{"formula": "ordered Cs2K0.5Li0.5FeF6", "sg": "R-3m, No. 166", "xc": "r2SCAN+U", "formation energy from the elements [eV/atom]": -2.97}
{"formula": "C28H24N6", "sg": "P-1", "xc": "r2SCAN+rVV10", "formation energy from the elements [eV/atom]": -0.01}